Computed values

When InGaN2 [R3m] is calculated with PET-OMat-S (machine-learned potential), the volume of the unit cell (hexagonal axes) is 166.9 Å³ and the number of formula units Z is 3. When Cd₇HgS₇Se [R3m] is calculated with PET-OMAD-S (machine-learned potential), the volume of the unit cell (hexagonal axes) is 1210 Å³ and the number of atoms in the cell is 48.